compound, space group, system, theory, result
scandium palladium phosphide ScPdP, "Pnma, orthorhombic", -, r2SCAN meta-GGA, elastic stiffness constant C44 78.2 GPa; elastic stiffness constant C55 75.7 GPa; elastic stiffness constant C66 88.1 GPa
C16H18N4S2, P21/c, -, r²SCAN+rVV10, electron DOS effective mass 9.1 m_e; conduction-band effective DOS at 300 K 6.9e+20 cm⁻³; energy offset of the second conduction band from the first 0.00 eV; m_dh* 23 m_e; effective density of states in the valence band at 300 K 2.8e+21 cm⁻³; ΔE(VB1–VB2) 0.00 eV
yttrium magnesium arsenide YMg2As2, "P-3m1, trigonal", -, r2SCAN meta-GGA, ε_2 at 3 eV excluding the intraband (Drude) term 11; ε_2 at 5 eV excluding the intraband (Drude) term 12
C13H15N3S, "Cc, monoclinic", -, r²SCAN+rVV10 shifted to the HSE06 gap, direct-transition absorption onset at α = 1 × 10⁴ cm⁻¹ 3.62 eV; calculated absorption edge offset above E_g 0.04 eV; direct-transition absorption onset at α = 10 × 10⁴ cm⁻¹ 3.67 eV; direct optical absorption coefficient α at λ = 589 nm 0.00 per μm; ideal solar cell efficiency for a 0.5 μm thick absorber with direct absorption only 0.8 %
gadolinium beryllium arsenide GdBe3As3, "R-3, rhombohedral", -, r2SCAN meta-GGA, effective mass of electrons 0.48 m_e
vanadium(IV) oxide (VO2), "Fm-3m, cubic", -, r2SCAN meta-GGA, net spin moment 0.33 μ_B/atom
PbZrO3(011)/BaMoO4(101), -, -, r²SCAN+rVV10, work of separation 0.88 J m⁻²; minimum atom–atom distance between film and substrate 2.25 Å; interface dipole potential step ΔV 1.11 eV
ZrReSi, P-62m, (11-21) surface, RPBE, oxygen adsorption energy calculated with the RPBE functional -1.91 eV